{"compound": "RuCoPtAl", "space_group": "F4̄3m", "method": "r2SCAN", "magnetic moment [μB/atom]": 0.71}
{"compound": "triclinic nickel metavanadate", "method": "r2SCAN+U", "magnetic moment [μB/atom]": 0.22}
{"compound": "CoNiAgIr", "space_group": "Pmm2", "system": "uniaxially strained by +1% along [010], zero transverse strain", "method": "MS-PBEl", "magnetic moment [μB/atom]": 0.85}
{"compound": "Zr₂V₃Fe", "space_group": "R3̄m", "method": "r2SCAN", "magnetic moment [μB/atom]": 0.18}
{"compound": "CsZnPuTe3", "space_group": "Cmcm", "method": "r2SCAN+rVV10", "magnetic moment [μB/atom]": 0.83}
{"compound": "Fe₂Ga₂S₅", "space_group": "P3̄m1", "method": "r2SCAN+rVV10", "magnetic moment [μB/atom]": 0.00}
{"compound": "CdNi3F8", "space_group": "R-3", "method": "r2SCAN+U", "remark": "the magnetic order is undecided", "magnetic moment [μB/atom]": 0.17}
{"compound": "CaLaMnNbO₆", "space_group": "Pc", "method": "r2SCAN+U", "magnetic moment [μB/atom]": 0.00}
{"compound": "BaCa₃Pd", "space_group": "Cm", "method": "r2SCAN", "magnetic moment [μB/atom]": 0.08}
{"compound": "Cr₃Ir₄MoO₂₀", "space_group": "P1", "method": "r2SCAN", "magnetic moment [μB/atom]": 0.00}
{"compound": "La₄Ti₅Si₄O₂₂", "space_group": "C2/m", "method": "HSE06", "remark": "the magnetic order is undecided", "magnetic moment [μB/atom]": 0.06}
{"compound": "Cu₂AsPS₄", "space_group": "Pmn2₁", "method": "r2SCAN", "magnetic moment [μB/atom]": 0.00}
{"compound": "MnIr₃Al₂", "space_group": "P3̄m1", "method": "vdW-DF-C09", "magnetic moment [μB/atom]": 0.67}
{"compound": "antiperovskite tetracobalt nitride", "system": "under uniaxial strain of +1% in the [001] direction", "method": "PBEsol", "magnetic moment [μB/atom]": 1.23}
{"compound": "dhcp cobalt", "system": "ferromagnetic configuration", "method": "WC", "magnetic moment [μB/atom]": 1.60, "observed": "Co (phase not stated): saturation moment per atom = 1.72 μB (at absolute zero)"}
{"compound": "ZrNbFe₂", "space_group": "Fm3̄m", "method": "r2SCAN", "magnetic moment [μB/atom]": 0.00}
{"compound": "Mn₅Co₆Si", "space_group": "Immm", "system": "(001)-plane biaxial strain: +4.5%", "method": "PBEsol", "magnetic moment [μB/atom]": 1.76}
{"compound": "Sc₃Zr₃RuBi₂", "space_group": "P6̄2m", "method": "r2SCAN", "magnetic moment [μB/atom]": 0.19}
{"compound": "Ca₃Nb₆O₁₁", "space_group": "P3̄m1", "method": "r2SCAN+rVV10", "magnetic moment [μB/atom]": 0.00}
{"compound": "In₃Ga₃As₂Se₆", "space_group": "P2", "method": "r2SCAN+rVV10", "magnetic moment [μB/atom]": 0.00}
{"compound": "Mn₂HfN₃", "space_group": "C2/m", "method": "r2SCAN", "magnetic moment [μB/atom]": 0.00}
{"compound": "Ta₄CoRu₇Al₄", "space_group": "P4̄3m", "method": "PBEsol", "magnetic moment [μB/atom]": 0.06}
{"compound": "Am₂BrF₄", "space_group": "R3̄m", "method": "r2SCAN", "magnetic moment [μB/atom]": 1.86}
{"compound": "La₂Mn₃Cu₉As₇", "space_group": "P6̄", "method": "r2SCAN", "magnetic moment [μB/atom]": 0.00}